Calculated properties

At the r2SCAN + SOC level, conduction-band electrons in tetragonal Rb₃MgH₅ (space group No. 140) shows a S at carrier concentration 1e+18 cm⁻³ and T = 300 K of -578 μV/K, a S at carrier concentration 1e+19 cm⁻³ and T = 300 K of -381 μV/K, a S at carrier concentration 1e+20 cm⁻³ and T = 300 K of -194 μV/K and a S at carrier concentration 1e+21 cm⁻³ and T = 300 K of -59 μV/K.

At the HSE06 + SOC level, electrons in CuBSeS (space group Cc) shows a S at carrier concentration 1e+18 cm⁻³ and T = 300 K of -382 μV/K, a S at carrier concentration 1e+19 cm⁻³ and T = 300 K of -193 μV/K and a S at carrier concentration 1e+20 cm⁻³ and T = 300 K of -59 μV/K.

According to r2SCAN + SOC, positive charge carriers (holes) in rhombohedral InGaO₃ (space group No. 148) has a S at carrier concentration 1e+18 cm⁻³ and T = 300 K of 768 μV/K, a S at carrier concentration 1e+19 cm⁻³ and T = 300 K of 570 μV/K, a S at carrier concentration 1e+20 cm⁻³ and T = 300 K of 371 μV/K and a S at carrier concentration 1e+21 cm⁻³ and T = 300 K of 177 μV/K.

According to r2SCAN + SOC, conduction-band electrons in orthorhombic Sn(AsO₄)F (space group No. 62) has a S at carrier concentration 1e+18 cm⁻³ and T = 300 K of -370 μV/K, a S at carrier concentration 1e+19 cm⁻³ and T = 300 K of -183 μV/K and a S at carrier concentration 1e+20 cm⁻³ and T = 300 K of -54 μV/K.

According to r2SCAN + SOC, positive charge carriers (holes) in tetragonal LaTaO₄ (space group No. 88) has a S at carrier concentration 1e+18 cm⁻³ and T = 300 K of 777 μV/K, a S at carrier concentration 1e+19 cm⁻³ and T = 300 K of 579 μV/K, a S at carrier concentration 1e+20 cm⁻³ and T = 300 K of 381 μV/K and a S at carrier concentration 1e+21 cm⁻³ and T = 300 K of 186 μV/K.

According to r2SCAN + SOC, holes in Zr2Pt2InSb (space group I-42d) (remark: The undoped crystal's own electrons and holes change the coefficient by 10 μV/K or more up to 10¹⁹ per cm³ at 900 K, and the second set's often at heavier doping and lower temperature too. Those values hang on the gap, and on giving electrons and holes the same relaxation time. HSE06 gives these bands a gap of 1.16 eV) has a S at carrier concentration 1e+18 cm⁻³ and T = 300 K of 559 μV/K, a S at carrier concentration 1e+19 cm⁻³ and T = 300 K of 362 μV/K, a S at carrier concentration 1e+20 cm⁻³ and T = 300 K of 176 μV/K and a S at carrier concentration 1e+21 cm⁻³ and T = 300 K of 49 μV/K.

According to HSE06 + SOC, positive charge carriers (holes) in γ-BaAlF₅ (remark: The holes are so heavy that they may hop rather than move in bands, which the calculation assumes) has a S at carrier concentration 1e+18 cm⁻³ and T = 300 K of 777 μV/K, a S at carrier concentration 1e+19 cm⁻³ and T = 300 K of 579 μV/K, a S at carrier concentration 1e+20 cm⁻³ and T = 300 K of 381 μV/K and a S at carrier concentration 1e+21 cm⁻³ and T = 300 K of 187 μV/K.

According to r2SCAN + SOC, conduction-band electrons in cubic Rb₂PbCl₆ (space group No. 225) has a S at carrier concentration 1e+18 cm⁻³ and T = 300 K of -379 μV/K, a S at carrier concentration 1e+19 cm⁻³ and T = 300 K of -191 μV/K and a S at carrier concentration 1e+20 cm⁻³ and T = 300 K of -59 μV/K.

At the HSE06 + SOC level, positive charge carriers (holes) in half-Heusler ThPtSn shows a S at carrier concentration 1e+18 cm⁻³ and T = 300 K of 526 μV/K, a S at carrier concentration 1e+19 cm⁻³ and T = 300 K of 336 μV/K, a S at carrier concentration 1e+20 cm⁻³ and T = 300 K of 180 μV/K and a S at carrier concentration 1e+21 cm⁻³ and T = 300 K of 60 μV/K.

According to r2SCAN + SOC, conduction-band electrons in monoclinic Ag₂MgP₂S₆ (space group No. 15) has a S at carrier concentration 1e+18 cm⁻³ and T = 300 K of -481 μV/K, a S at carrier concentration 1e+19 cm⁻³ and T = 300 K of -285 μV/K, a S at carrier concentration 1e+20 cm⁻³ and T = 300 K of -108 μV/K and a S at carrier concentration 1e+21 cm⁻³ and T = 300 K of -31 μV/K.

According to HSE06 + SOC, holes in PbZrO3 (space group Pbam) has a S at carrier concentration 1e+18 cm⁻³ and T = 300 K of 540 μV/K, a S at carrier concentration 1e+19 cm⁻³ and T = 300 K of 346 μV/K, a S at carrier concentration 1e+20 cm⁻³ and T = 300 K of 170 μV/K and a S at carrier concentration 1e+21 cm⁻³ and T = 300 K of 43 μV/K.

At the HSE06 + SOC level, electrons in C4H8Cl2GeO2 (space group C2/c) shows a S at carrier concentration 1e+18 cm⁻³ and T = 300 K of -622 μV/K, a S at carrier concentration 1e+19 cm⁻³ and T = 300 K of -424 μV/K, a S at carrier concentration 1e+20 cm⁻³ and T = 300 K of -232 μV/K and a S at carrier concentration 1e+21 cm⁻³ and T = 300 K of -78 μV/K.

At the r2SCAN + SOC level, positive charge carriers (holes) in tetragonal AgCuIn₂Te₄ (space group No. 82) (remark: The undoped crystal's own electrons and holes change the coefficient by 10 μV/K or more up to 10¹⁸ per cm³ at 600 K and up to 10¹⁹ at 900 K, and the second set's often at heavier doping and lower temperature too. Those values, of which some even have their sign reversed, hang on the gap, and on giving electrons and holes the same relaxation time. r2SCAN usually makes a gap too narrow. HSE06 gives these bands a gap of 0.75 eV) shows a S at carrier concentration 1e+18 cm⁻³ and T = 300 K of 449 μV/K, a S at carrier concentration 1e+19 cm⁻³ and T = 300 K of 257 μV/K, a S at carrier concentration 1e+20 cm⁻³ and T = 300 K of 98 μV/K and a S at carrier concentration 1e+21 cm⁻³ and T = 300 K of 33 μV/K.

According to r2SCAN + SOC, conduction-band electrons in ferroelectric SrBi₂Ta₂O₉ has a S at carrier concentration 1e+18 cm⁻³ and T = 300 K of -486 μV/K, a S at carrier concentration 1e+19 cm⁻³ and T = 300 K of -290 μV/K, a S at carrier concentration 1e+20 cm⁻³ and T = 300 K of -118 μV/K and a S at carrier concentration 1e+21 cm⁻³ and T = 300 K of -29 μV/K.

According to HSE06 + SOC, electrons in Ba8Bi4OF2 (space group I4/mmm) has a S at carrier concentration 1e+18 cm⁻³ and T = 300 K of -439 μV/K, a S at carrier concentration 1e+19 cm⁻³ and T = 300 K of -242 μV/K and a S at carrier concentration 1e+20 cm⁻³ and T = 300 K of -76 μV/K.

At the r2SCAN + SOC level, conduction-band electrons in orthorhombic Rb₂As₃ (space group No. 69) (remark: The undoped crystal's own electrons and holes change the coefficient by 10 μV/K or more up to 10¹⁸ per cm³ at 600 K and up to 10¹⁹ at 900 K, and the second set's often at heavier doping and lower temperature too. Those values, of which some even have their sign reversed, hang on the gap, and on giving electrons and holes the same relaxation time. r2SCAN usually makes a gap too narrow. HSE06 gives these bands a gap of 0.93 eV) shows a S at carrier concentration 1e+18 cm⁻³ and T = 300 K of -520 μV/K, a S at carrier concentration 1e+19 cm⁻³ and T = 300 K of -324 μV/K, a S at carrier concentration 1e+20 cm⁻³ and T = 300 K of -149 μV/K and a S at carrier concentration 1e+21 cm⁻³ and T = 300 K of -78 μV/K.

According to HSE06 + SOC, positive charge carriers (holes) in rhombohedral CdPdF₆ (space group No. 148) has a S at carrier concentration 1e+18 cm⁻³ and T = 300 K of 776 μV/K, a S at carrier concentration 1e+19 cm⁻³ and T = 300 K of 578 μV/K, a S at carrier concentration 1e+20 cm⁻³ and T = 300 K of 380 μV/K and a S at carrier concentration 1e+21 cm⁻³ and T = 300 K of 190 μV/K.

At the r2SCAN + SOC level, conduction-band electrons in orthorhombic Ba₃ThSe₇ (space group No. 44) (remark: The undoped crystal's own electrons and holes change the coefficient by 10 μV/K or more up to 10¹⁸ per cm³ at 900 K, and the second set's often at heavier doping and lower temperature too. Those values hang on the gap, and on giving electrons and holes the same relaxation time. r2SCAN usually makes a gap too narrow. HSE06 gives these bands a gap of 1.72 eV) shows a S at carrier concentration 1e+18 cm⁻³ and T = 300 K of -532 μV/K, a S at carrier concentration 1e+19 cm⁻³ and T = 300 K of -334 μV/K, a S at carrier concentration 1e+20 cm⁻³ and T = 300 K of -142 μV/K and a S at carrier concentration 1e+21 cm⁻³ and T = 300 K of -18 μV/K.

At the r2SCAN + SOC level, conduction-band electrons in monoclinic Ag₂HgSnSe₃S (space group No. 8) (remark: The undoped crystal's own electrons and holes change the coefficient by 10 μV/K or more up to 10¹⁸ per cm³ at 600 K and up to 10¹⁹ at 900 K, and the second set's often at heavier doping and lower temperature too. Those values hang on the gap, and on giving electrons and holes the same relaxation time. r2SCAN usually makes a gap too narrow. HSE06 gives these bands a gap of 0.57 eV) shows a S at carrier concentration 1e+18 cm⁻³ and T = 300 K of -158 μV/K and a S at carrier concentration 1e+19 cm⁻³ and T = 300 K of -59 μV/K.

At the r2SCAN + SOC level, conduction-band electrons in orthorhombic BaHgS₂ (space group No. 26) shows a S at carrier concentration 1e+18 cm⁻³ and T = 300 K of -381 μV/K, a S at carrier concentration 1e+19 cm⁻³ and T = 300 K of -192 μV/K and a S at carrier concentration 1e+20 cm⁻³ and T = 300 K of -58 μV/K.

At the r2SCAN + SOC level, positive charge carriers (holes) in monoclinic SrCa₅Se₆ (space group No. 12) shows a S at carrier concentration 1e+18 cm⁻³ and T = 300 K of 489 μV/K, a S at carrier concentration 1e+19 cm⁻³ and T = 300 K of 293 μV/K, a S at carrier concentration 1e+20 cm⁻³ and T = 300 K of 122 μV/K and a S at carrier concentration 1e+21 cm⁻³ and T = 300 K of 34 μV/K.

According to r2SCAN + SOC, conduction-band electrons in orthorhombic Ba₂TiSe₃S (space group No. 71) (remark: The undoped crystal's own electrons and holes change the coefficient by 10 μV/K or more up to 10¹⁹ per cm³ at 300 K, up to 10²⁰ at 600 K and up to 10²⁰ at 900 K, and the second set's often at heavier doping and lower temperature too. Those values hang on the gap, and on giving electrons and holes the same relaxation time. r2SCAN usually makes a gap too narrow. HSE06 gives these bands a gap of 0.36 eV) has a S at carrier concentration 1e+18 cm⁻³ and T = 300 K of -54 μV/K, a S at carrier concentration 1e+19 cm⁻³ and T = 300 K of -76 μV/K and a S at carrier concentration 1e+20 cm⁻³ and T = 300 K of -49 μV/K.

According to r2SCAN + SOC, positive charge carriers (holes) in trigonal ZnS (space group No. 156) has a S at carrier concentration 1e+20 cm⁻³ and T = 300 K of 184 μV/K and a S at carrier concentration 1e+21 cm⁻³ and T = 300 K of 64 μV/K.

According to HSE06 + SOC, positive charge carriers (holes) in tetragonal ordered MgSn₀.₅Ge₀.₅P₂ (space group No. 82) has a S at carrier concentration 1e+18 cm⁻³ and T = 300 K of 484 μV/K, a S at carrier concentration 1e+19 cm⁻³ and T = 300 K of 300 μV/K, a S at carrier concentration 1e+20 cm⁻³ and T = 300 K of 160 μV/K and a S at carrier concentration 1e+21 cm⁻³ and T = 300 K of 63 μV/K.